First-principles data

tetragonal Ge3Si (space group P-4m2)
functional: PBEsol
cell volume V: 177.5 Å³
number of formula units Z: 2
volume per atom: 22.18 Å³

VCrB2 (space group P-1)
functional: PBEsol
cell volume V (Z = 4): 135.8 Å³
volume per atom: 8.485 Å³

cubic MnAl intermetallic (space group Pm-3m)
functional: r2SCAN
cell volume V: 27.71 Å³
number of atoms in the cell: 2

cubic TiMoTc2 intermetallic (space group Fm-3m)
functional: r2SCAN
cell volume V: 237.6 Å³
number of atoms in the cell: 16
volume per atom: 14.85 Å³

monoclinic Cr3O(PO4)3 (space group P21/m)
functional: r2SCAN+U
cell volume V (38 atoms): 462.5 Å³

rhombohedral sodium lithium lead chloride NaLiPb2Cl6 (space group R3)
functional: PBEsol
cell volume V (hexagonal axes): 783.5 Å³
number of formula units Z: 3

hexagonal Nb2Ni3Ga intermetallic (space group P63/mmc)
functional: r2SCAN
cell volume V (12 atoms): 160.0 Å³

Ta5Cu (space group P4/mmm)
functional: LDA
cell volume V: 97.24 Å³
number of atoms in the cell: 6

SrY2O (space group R-3m)
functional: r2SCANh
cell volume V (hexagonal axes, 12 atoms): 315.7 Å³

ZrTiGe2Si2 (space group F222)
functional: PBEsol
cell volume V: 380.1 Å³
number of atoms in the cell: 24

rhombohedral NbSe2H (space group R3m)
functional: HSE06+D3
cell volume V (hexagonal axes, 12 atoms): 198.9 Å³
volume per atom: 16.57 Å³

orthorhombic Sr2Ni3 intermetallic (space group Immm)
functional: r2SCAN
cell volume V: 203.1 Å³
number of formula units Z: 2

orthorhombic Cd3SeS2 (space group Fdd2)
functional: r2SCAN
cell volume V (Z = 16): 2542 Å³
volume per atom: 26.48 Å³

orthorhombic Pd3AuIn intermetallic (space group Cmcm)
functional: r2SCAN
cell volume V: 335.2 Å³
number of formula units Z: 4

monoclinic CsAc(CO3)2 (space group C2/c)
functional: r2SCAN
cell volume V (Z = 4): 669.2 Å³

C5H6N2O5 (space group P-1)
functional: rVV10
cell volume V (Z = 2): 328.2 Å³

trigonal Sr3OTe2 (space group P-3m1)
functional: SevenNet-0 (machine-learned potential)
cell volume V (Z = 1): 180.4 Å³

orthorhombic NbWAl intermetallic (space group Imma)
functional: PET-OMat-S (machine-learned potential)
cell volume V: 201.1 Å³
number of atoms in the cell: 12
volume per atom: 16.75 Å³

face-centered cubic Hf
functional: r2SCAN
cell volume V: 89.62 Å³
number of atoms in the cell: 4

trigonal CoGa15Si16O48 (space group P31m)
functional: PBE0
cell volume V: 915.2 Å³
number of atoms in the cell: 80

orthorhombic hafnium manganese germanide HfMnGe (space group Pnma)
functional: r2SCAN
cell volume V (Z = 4): 197.9 Å³

Ac2SnTe (space group I41/amd)
functional: r2SCAN+rVV10
cell volume V (Z = 4): 623.2 Å³

MgCoO2 (space group Pmn21)
functional: rigid-ion Morse (force field)
remark: not the ground state
cell volume V (8 atoms): 100.5 Å³

tetragonal beryllium cadmium selenide BeCd4Se5 (space group I-4)
functional: PBEsol
cell volume V (Z = 2): 506.7 Å³